1. CaThV2O8 (calcium thorium vanadium oxide) (I-4m2, tetragonal): r²SCAN+U unit-cell volume 340.6 Å³, number of atoms in the cell 24